Computed values

With AM05, we obtain for alpha-molybdenum diboride (P6/mmm) a conventional cell volume of 25.76 Å³ and a number of atoms in the cell of 3.
Calculations on Lu7Ag6F27 (P-6) with hybrid DFT (HSE06) yield a cell volume V of 1022 Å³ and a number of formula units Z of 2.
With DFT (r2SCAN), we obtain for orthorhombic tridymite (SiO2) (C2221) a unit cell volume (Z = 8) of 357.1 Å³.
Calculations on CsNiCl3 (cesium nickel trichloride) (P63/mmc) with PBEsol+U yield a conventional cell volume (10 atoms) of 256.6 Å³.